At the PBEsol+DMFT level, CoVSe$_3$ [P2$_1$/m] shows an electronic heat capacity coefficient γ of 15.255 mJ/(mol K²).
At the r2SCAN level, quartz-type boron phosphate (BPO4) shows an isochoric heat capacity (100 K) of 22.8 J/(mol K), an isochoric heat capacity (200 K) of 54.0 J/(mol K), an isochoric heat capacity (298 K) of 78.6 J/(mol K), an isochoric heat capacity (600 K) of 119.4 J/(mol K) and an isochoric heat capacity (1000 K) of 136.8 J/(mol K).
At the r2SCAN level, Sr2Pt5Ga4 [Fmmm] shows an energy above hull of 23 meV/atom, a cohesive energy of 4.86 eV/atom, a states at Fermi level of 0.30 per eV per atom, an unenhanced Sommerfeld coefficient of 7.7 mJ/(mol K²), a density of 11 g/cm³ and a formation energy with spin-orbit coupling of -0.890 eV/atom.
At the PBEsol+DMFT level, CoPt3Ti3Al [C222] (on the lattice of CoAg3Ti3Al) shows an electronic heat capacity coefficient γ of 15.544 mJ/(mol K²).
At the r2SCAN level, Sc4Al3 [P6/mmm] shows an energy above hull of 92 meV/atom, a cohesive energy of 4.18 eV/atom, a states at Fermi level of 1.06 per eV per atom, an unenhanced Sommerfeld coefficient of 17.43 mJ/(mol K²) and a density of 3.06 g/cm³.
At the r²SCAN+rVV10 level, CuInSnSe4 [I-4] shows a vibrational entropy (50 K) of 46.2 J/(mol K), a vibrational entropy (100 K) of 114.1 J/(mol K), a vibrational entropy (200 K) of 213.5 J/(mol K), a vibrational entropy (298 K) of 278.6 J/(mol K), a vibrational entropy (600 K) of 398.3 J/(mol K) and a vibrational entropy (1000 K) of 486.5 J/(mol K).
At the r²SCAN+rVV10 level, RbI$_3$ (rubidium triiodide) [Pnma] shows an isochoric heat capacity (50 K) of 72.8 J/(mol K), an isochoric heat capacity (100 K) of 90.8 J/(mol K), an isochoric heat capacity (200 K) of 97.2 J/(mol K), an isochoric heat capacity (298 K) of 98.8 J/(mol K), an isochoric heat capacity (600 K) of 99.6 J/(mol K) and an isochoric heat capacity (1000 K) of 99.6 J/(mol K).
At the r²SCAN+U level, ZnFe(CO$_3$)$_2$ [P-1] shows a vibrational entropy (50 K) of 7 J/(mol K), a vibrational entropy (100 K) of 36 J/(mol K), a vibrational entropy (200 K) of 103 J/(mol K), a vibrational entropy (298 K) of 159 J/(mol K), a vibrational entropy (600 K) of 286 J/(mol K) and a vibrational entropy (1000 K) of 398 J/(mol K).
At the PBEsol+DMFT level, Hf$_2$CrMn$_2$Fe [C2/m] shows an electronic heat capacity coefficient γ of 54.468 mJ/(mol K²).
According to r2SCAN, LaY2Co4Ga2 [C2/m] has an energy above hull of 88 meV/atom, a cohesive energy of 4.38 eV/atom, a states at Fermi level of 0.59 per eV per atom, an unenhanced Sommerfeld coefficient of 12.60 mJ/(mol K²) and a density of 6.78 g/cm³.
At the r2SCAN level, K3Cu(CN)4 [R3c] shows an isochoric heat capacity (50 K) of 80 J/(mol K), an isochoric heat capacity (100 K) of 150 J/(mol K), an isochoric heat capacity (200 K) of 217 J/(mol K), an isochoric heat capacity (298 K) of 241 J/(mol K), an isochoric heat capacity (600 K) of 264 J/(mol K) and an isochoric heat capacity (1000 K) of 280 J/(mol K).
According to r²SCAN, quasi-harmonic to first order, at constant pressure, with the electrons' part, if any, Ti$_3$InC$_2$ [P6$_3$/mmc] has a heat capacity at constant pressure at 300 K by r2SCAN of 117.0 J/(mol K).
At the r2SCAN level, Cu$_2$ZnGeSe$_2$S$_2$ [Pmn2$_1$] shows an isochoric heat capacity (50 K) of 59.2 J/(mol K), an isochoric heat capacity (100 K) of 119.2 J/(mol K), an isochoric heat capacity (200 K) of 169.6 J/(mol K), an isochoric heat capacity (298 K) of 184.8 J/(mol K), an isochoric heat capacity (600 K) of 196.0 J/(mol K) and an isochoric heat capacity (1000 K) of 198.4 J/(mol K).
At the r2SCAN level, Sr$_2$Au$_3$GaSn$_4$ [P-4m2] shows an energy above hull of 7 meV/atom, a cohesive energy of 3.52 eV/atom, a states at Fermi level of 0.32 per eV per atom, an unenhanced Sommerfeld coefficient of 7.5 mJ/(mol K²), a density of 8.67 g/cm³ and a formation energy with spin-orbit coupling of -0.555 eV/atom.
According to r2SCAN, La2MgPt3Zn4 [P-4m2] has a cohesive energy of 4.03 eV/atom, a states at Fermi level of 0.51 per eV per atom, an unenhanced Sommerfeld coefficient of 11.9 mJ/(mol K²), a density of 9.68 g/cm³ and a formation energy with spin-orbit coupling of -0.759 eV/atom.
At the r2SCAN level, Ba$_2$Mg$_5$In$_3$ [Ibam] shows an energy above hull of 41 meV/atom, a cohesive energy of 2.29 eV/atom, a states at Fermi level of 0.56 per eV per atom, an unenhanced Sommerfeld coefficient of 13.2 mJ/(mol K²) and a density of 4.07 g/cm³.